Computed values

Formula & Space group & Functional & Remark & Result \\
\hline
beta-tin monosulfide & Cmcm & r²SCAN+SOC & The undoped crystal's own electrons and holes change the coefficient by 10 μV/K or more up to 10¹⁸ per cm³ at 600 K and up to 10¹⁹ at 900 K, and the second set's often at heavier doping and lower temperature too. Those values hang on the gap, and on giving electrons and holes the same relaxation time. r2SCAN usually makes a gap too narrow. HSE06 gives these bands a gap of 0.55 eV & Seebeck tensor component S_cc at room temperature without doping 597 uV/K; Seebeck tensor component S_cc at 600 K without doping 389 uV/K; Seebeck tensor component S_cc at 900 K without doping 317 uV/K \\
Sr₂Mg₂As₃ & C2/m & r²SCAN+SOC & The undoped crystal's own electrons and holes change the coefficient by 10 μV/K or more up to 10¹⁸ per cm³ at 600 K and up to 10¹⁹ at 900 K, and the second set's often at heavier doping and lower temperature too. Those values hang on the gap, and on giving electrons and holes the same relaxation time. r2SCAN usually makes a gap too narrow. HSE06 gives these bands a gap of 1.00 eV & Seebeck coefficient along the maximum-conductivity direction at zero doping and T = 600 K 221 uV/K; Seebeck coefficient along the maximum-conductivity direction at zero doping and T = 900 K 199 uV/K; Seebeck coefficient α without doping (second most conductive axis, T = 600 K) -397 uV/K; Seebeck coefficient α without doping (second most conductive axis, T = 900 K) -253 uV/K; undoped Seebeck coefficient along the third-best conducting direction at 600 K 118 uV/K; undoped Seebeck coefficient along the third-best conducting direction at 900 K 58 uV/K \\
CdIn4As4Se & R3m & HSE06+SOC & - & thermopower S (undoped, T = 300 K) -457 uV/K; thermopower S (undoped, T = 600 K) -260 uV/K; thermopower S (undoped, T = 900 K) -192 uV/K \\
Zr₂TiNi₂Pd₂As₄ & Pm & HSE06+SOC & - & thermopower S (undoped, T = 300 K) 2 uV/K; thermopower S (undoped, T = 600 K) 2 uV/K; thermopower S (undoped, T = 900 K) -2 uV/K \\
Sn₂Te₅ & C2/m & r²SCAN+SOC & The undoped crystal's own electrons and holes change the coefficient by 10 μV/K or more up to 10¹⁸ per cm³ at 300 K, up to 10¹⁹ at 600 K and up to 10¹⁹ at 900 K, and the second set's often at heavier doping and lower temperature too. Those values hang on the gap, and on giving electrons and holes the same relaxation time. r2SCAN usually makes a gap too narrow. HSE06 gives these bands a gap of 0.32 eV & undoped Seebeck coefficient along the third-best conducting direction at room temperature -42 uV/K; undoped Seebeck coefficient along the third-best conducting direction at 600 K -37 uV/K; undoped Seebeck coefficient along the third-best conducting direction at 900 K -42 uV/K \\
InS (indium monosulfide) & I4/mmm & HSE06+SOC & - & Seebeck coefficient along a at zero doping and T = 300 K 768 uV/K; Seebeck coefficient along a at zero doping and T = 600 K 378 uV/K; Seebeck coefficient along a at zero doping and T = 900 K 234 uV/K; Seebeck tensor component S_cc at room temperature without doping -742 uV/K; Seebeck tensor component S_cc at 600 K without doping -449 uV/K; Seebeck tensor component S_cc at 900 K without doping -345 uV/K \\
KCuO₂ (potassium cuprate(III)) & Cmcm & r²SCAN+SOC & The undoped crystal's own electrons and holes change the coefficient by 10 μV/K or more up to 10¹⁸ per cm³ at 900 K, and the second set's often at heavier doping and lower temperature too. Those values hang on the gap, and on giving electrons and holes the same relaxation time. r2SCAN usually makes a gap too narrow. HSE06 gives these bands a gap of 2.97 eV & thermopower S (undoped, T = 600 K) -389 uV/K; thermopower S (undoped, T = 900 K) -259 uV/K \\
CaGaGe & P6₃/mmc & HSE06+SOC & - & Seebeck coefficient along a at zero doping and T = 300 K -17 uV/K; Seebeck coefficient along a at zero doping and T = 600 K -33 uV/K; Seebeck coefficient along a at zero doping and T = 900 K -46 uV/K; Seebeck tensor component S_cc at 900 K without doping -40 uV/K \\
α-Mg3Bi2 & P-3m1 & HSE06+SOC & - & thermopower S (undoped, T = 300 K) -35 uV/K; thermopower S (undoped, T = 600 K) -60 uV/K; thermopower S (undoped, T = 900 K) -76 uV/K \\
Sr₅CaTe₆ & C2/m & r²SCAN+SOC & - & thermopower S (undoped, T = 900 K) -295 uV/K \\
SrMg2Bi2 & P-3m1 & HSE06+SOC & - & Seebeck coefficient along a at zero doping and T = 300 K -606 uV/K; Seebeck coefficient along a at zero doping and T = 600 K -272 uV/K; Seebeck coefficient along a at zero doping and T = 900 K -195 uV/K; Seebeck tensor component S_cc at room temperature without doping -597 uV/K; Seebeck tensor component S_cc at 600 K without doping -23 uV/K; Seebeck tensor component S_cc at 900 K without doping 120 uV/K \\
CdGa₂SnAs₄ & I4̄2m & HSE06+SOC & - & thermopower S (undoped, T = 300 K) -759 uV/K; thermopower S (undoped, T = 600 K) -384 uV/K; thermopower S (undoped, T = 900 K) -247 uV/K \\
Ba₂YAg₅S₆ & C2/m & r²SCAN+SOC & - & Seebeck coefficient along the maximum-conductivity direction at zero doping and T = 900 K -596 uV/K; Seebeck coefficient α without doping (second most conductive axis, T = 900 K) -614 uV/K \\
BaInAsO & Pmc2₁ & r²SCAN+SOC & The undoped crystal's own electrons and holes change the coefficient by 10 μV/K or more up to 10¹⁸ per cm³ at 600 K and up to 10¹⁹ at 900 K, and the second set's often at heavier doping and lower temperature too. Those values hang on the gap, and on giving electrons and holes the same relaxation time. r2SCAN usually makes a gap too narrow. HSE06 gives these bands a gap of 1.08 eV & thermopower S (undoped, T = 600 K) -216 uV/K; thermopower S (undoped, T = 900 K) -154 uV/K \\
half-Heusler ZrNiSn & F-43m & HSE06+SOC & - & thermopower S (undoped, T = 300 K) -359 uV/K; thermopower S (undoped, T = 600 K) -182 uV/K; thermopower S (undoped, T = 900 K) -130 uV/K \\
γ′-gallium selenide & - & HSE06+SOC & - & thermopower S (undoped, T = 900 K) -325 uV/K \\
CdTe & P6422 & HSE06+SOC & - & Seebeck coefficient along a at zero doping and T = 600 K -533 uV/K; Seebeck coefficient along a at zero doping and T = 900 K -360 uV/K; Seebeck tensor component S_cc at 900 K without doping -172 uV/K \\
ZrPtGe & Pnma & r²SCAN+SOC & The undoped crystal's own electrons and holes change the coefficient by 10 μV/K or more up to 10²⁰ per cm³ at 300 K, up to 10²¹ at 600 K and up to 10²¹ at 900 K, and the second set's often at heavier doping and lower temperature too. Those values, of which some even have their sign reversed, hang on the overlap, and on giving electrons and holes the same relaxation time. HSE06 gives these bands no gap & Seebeck coefficient along a at zero doping and T = 300 K 27 uV/K; Seebeck coefficient along a at zero doping and T = 600 K 54 uV/K; Seebeck coefficient along a at zero doping and T = 900 K 50 uV/K; Seebeck coefficient S_b of the undoped material at room temperature -40 uV/K; Seebeck coefficient S_b of the undoped material at 600 K -46 uV/K; Seebeck coefficient S_b of the undoped material at 900 K -42 uV/K \\
TeSe3O & P1 & r²SCAN+SOC & The undoped crystal's own electrons and holes change the coefficient by 10 μV/K or more up to 10¹⁸ per cm³ at 900 K, and the second set's often at heavier doping and lower temperature too. Those values hang on the gap, and on giving electrons and holes the same relaxation time. r2SCAN usually makes a gap too narrow. HSE06 gives these bands a gap of 1.97 eV & Seebeck coefficient along the maximum-conductivity direction at zero doping and T = 900 K -510 uV/K; Seebeck coefficient α without doping (second most conductive axis, T = 900 K) 231 uV/K; undoped Seebeck coefficient along the third-best conducting direction at 900 K -147 uV/K \\
Cu₂InGaS₄ & I4̄ & HSE06+SOC & - & thermopower S (undoped, T = 900 K) -574 uV/K \\
AgRh(SO₄)₂ & C2/m & r²SCAN+SOC & - & thermopower S (undoped, T = 900 K) -155 uV/K \\
CdIn₂GeAs₄ & I4̄2m & r²SCAN+SOC & The undoped crystal's own electrons and holes change the coefficient by 10 μV/K or more up to 10¹⁸ per cm³ at 300 K, up to 10¹⁹ at 600 K and up to 10¹⁹ at 900 K, and the second set's often at heavier doping and lower temperature too. Those values, of which some even have their sign reversed, hang on the gap, and on giving electrons and holes the same relaxation time. r2SCAN usually makes a gap too narrow. HSE06 gives these bands a gap of 0.44 eV & Seebeck coefficient along a at zero doping and T = 300 K -148 uV/K; Seebeck coefficient along a at zero doping and T = 600 K -99 uV/K; Seebeck coefficient along a at zero doping and T = 900 K -82 uV/K; Seebeck tensor component S_cc at room temperature without doping -141 uV/K; Seebeck tensor component S_cc at 600 K without doping -96 uV/K; Seebeck tensor component S_cc at 900 K without doping -76 uV/K \\
wurtzite gallium antimonide & P6₃mc & HSE06+SOC & - & Seebeck coefficient along a at zero doping and T = 300 K -269 uV/K; Seebeck coefficient along a at zero doping and T = 600 K -274 uV/K; Seebeck coefficient along a at zero doping and T = 900 K -233 uV/K; Seebeck tensor component S_cc at room temperature without doping 285 uV/K; Seebeck tensor component S_cc at 600 K without doping 75 uV/K; Seebeck tensor component S_cc at 900 K without doping -112 uV/K \\
YTa₃N₆ & P2₁/m & HSE06+SOC & - & Seebeck coefficient along the maximum-conductivity direction at zero doping and T = 600 K -352 uV/K; Seebeck coefficient along the maximum-conductivity direction at zero doping and T = 900 K -318 uV/K; Seebeck coefficient α without doping (second most conductive axis, T = 600 K) -244 uV/K; Seebeck coefficient α without doping (second most conductive axis, T = 900 K) -254 uV/K; undoped Seebeck coefficient along the third-best conducting direction at 600 K 534 uV/K; undoped Seebeck coefficient along the third-best conducting direction at 900 K 352 uV/K \\
Ag₂ZnSnTe₂S₂ & Fmm2 & HSE06+SOC & - & Seebeck tensor component S_cc at room temperature without doping -417 uV/K; Seebeck tensor component S_cc at 600 K without doping -243 uV/K; Seebeck tensor component S_cc at 900 K without doping -203 uV/K \\
Ag9BS6 & P1 & HSE06+SOC & - & Seebeck coefficient along the maximum-conductivity direction at zero doping and T = 900 K -568 uV/K; Seebeck coefficient α without doping (second most conductive axis, T = 900 K) -527 uV/K; undoped Seebeck coefficient along the third-best conducting direction at 900 K -546 uV/K \\
Ag₂SiP₂ & I4̄2d & r²SCAN+SOC & The undoped crystal's own electrons and holes change the coefficient by 10 μV/K or more up to 10¹⁸ per cm³ at 600 K and up to 10¹⁹ at 900 K, and the second set's often at heavier doping and lower temperature too. Those values, of which some even have their sign reversed, hang on the gap, and on giving electrons and holes the same relaxation time. r2SCAN usually makes a gap too narrow. HSE06 gives these bands a gap of 0.62 eV & Seebeck coefficient along a at zero doping and T = 300 K -359 uV/K; Seebeck coefficient along a at zero doping and T = 600 K -224 uV/K; Seebeck coefficient along a at zero doping and T = 900 K -179 uV/K; Seebeck tensor component S_cc at room temperature without doping 440 uV/K; Seebeck tensor component S_cc at 600 K without doping 253 uV/K; Seebeck tensor component S_cc at 900 K without doping 184 uV/K \\
Cu₂ZrTeS₂ & C2/m & HSE06+SOC & - & thermopower S (undoped, T = 300 K) 490 uV/K; thermopower S (undoped, T = 600 K) 277 uV/K; thermopower S (undoped, T = 900 K) 209 uV/K \\
SrMg₃Si₂ & C2/m & HSE06+SOC & - & Seebeck coefficient along the maximum-conductivity direction at zero doping and T = 300 K 8 uV/K; Seebeck coefficient along the maximum-conductivity direction at zero doping and T = 600 K 19 uV/K; Seebeck coefficient along the maximum-conductivity direction at zero doping and T = 900 K 30 uV/K; Seebeck coefficient α without doping (second most conductive axis, T = 300 K) 14 uV/K; Seebeck coefficient α without doping (second most conductive axis, T = 600 K) 27 uV/K; Seebeck coefficient α without doping (second most conductive axis, T = 900 K) 42 uV/K \\
ScSb3Te6 & R-3m & HSE06+SOC & - & thermopower S (undoped, T = 600 K) -115 uV/K; thermopower S (undoped, T = 900 K) -113 uV/K \\
Sr2Zn2As3 & C2/m & r²SCAN+SOC & The undoped crystal's own electrons and holes change the coefficient by 10 μV/K or more up to 10¹⁹ per cm³ at 600 K and up to 10¹⁹ at 900 K, and the second set's often at heavier doping and lower temperature too. Those values hang on the gap, and on giving electrons and holes the same relaxation time. r2SCAN usually makes a gap too narrow. HSE06 gives these bands a gap of 0.65 eV & Seebeck coefficient along the maximum-conductivity direction at zero doping and T = 600 K 42 uV/K; Seebeck coefficient along the maximum-conductivity direction at zero doping and T = 900 K 52 uV/K; Seebeck coefficient α without doping (second most conductive axis, T = 300 K) -290 uV/K; Seebeck coefficient α without doping (second most conductive axis, T = 600 K) -107 uV/K; Seebeck coefficient α without doping (second most conductive axis, T = 900 K) -36 uV/K \\
ZrTi₂N₄ & Cmcm & r²SCAN+SOC & The undoped crystal's own electrons and holes change the coefficient by 10 μV/K or more up to 10²¹ per cm³ at 300 K, up to 10²¹ at 600 K and up to 10²¹ at 900 K, and the second set's often at heavier doping and lower temperature too. Those values hang on the overlap, and on giving electrons and holes the same relaxation time. r2SCAN can close a real gap. HSE06 gives these bands no gap & thermopower S (undoped, T = 300 K) 2 uV/K; thermopower S (undoped, T = 600 K) 3 uV/K; thermopower S (undoped, T = 900 K) 4 uV/K \\